Simulation summary

compound, symmetry, system, functional, remark, result
La(CN2)F, "P21/m, #11", at 300 K, r2SCAN, -, κ_L along a 3.1 W/m·K; b-axis lattice thermal conductivity 3.4 W/m·K; lattice thermal conductivity along the c axis 3.5 W/m·K
Zn4InAs3, "R-3m, #166", -, r2SCAN + SOC, "The undoped crystal's own electrons and holes change the coefficient by 10 μV/K or more up to 10²¹ per cm³ at 300 K, up to 10²¹ at 600 K and up to 10²¹ at 900 K, and the second set's often at heavier doping and lower temperature too. Those values, of which some even have their sign reversed, hang on the overlap, and on giving electrons and holes the same relaxation time. r2SCAN can close a real gap. HSE06 gives these bands no gap", undoped thermopower S at room temperature with relaxation time inversely proportional to the DOS -3 μV/K; undoped thermopower S at 600 K with relaxation time inversely proportional to the DOS -6 μV/K; undoped thermopower S at 900 K with relaxation time inversely proportional to the DOS -9 μV/K
a-Ni0.5Mo0.17B0.33, -, -, r2SCAN, a learned potential made the glass, harmonic specific heat at 100 K 0.200 J/(g K); harmonic specific heat at 150 K 0.288 J/(g K); harmonic specific heat at 200 K 0.347 J/(g K); harmonic specific heat at 250 K 0.387 J/(g K); harmonic specific heat at room temperature 0.415 J/(g K); harmonic specific heat at 400 K 0.449 J/(g K)
Mg2TaN3, C2/m, -, HSE06, -, theoretical energy band gap 2.15 eV
CuPS3, "P42/mnm, #136", at 3 GPa, GAM, -, mean atomic volume 20.3 A^3/atom
Ag6Si, "P4/mmm, #123", -, r2SCAN, -, theoretical energy band gap 0.00 eV
LiCu2BiS4, I-42m, +0.75% biaxial strain in the (001) plane, PBEsol, -, theoretical energy band gap 0.00 eV
Ga4AlSb5, "R3m, #160", "Sb-on-Ga antisite defect, site 3a at 0 0 0", r2SCAN+rVV10 with HSE06 band edges, further charges may be stable, 300 K emission peak width (FWHM) for capture of a CBM electron by the +2 charge state 0.17 eV